crystal; space group; theory; Poisson's ratio (Voigt–Reuss–Hill average); longitudinal wave velocity of the polycrystalline aggregate [km/s]; S-wave velocity of the polycrystalline material [km/s]; θD from elastic constants [K]
LiPbRhZr; F-43m; BLYP; 0.325; 4.073; 2.073; 261.2